| compound | symmetry | functional | unit cell volume (38 atoms) [Å³] |
|---|---|---|---|
| Dy₂Zn₁₇ | P6₃/mmc | DFT-r2SCAN | 584.4 |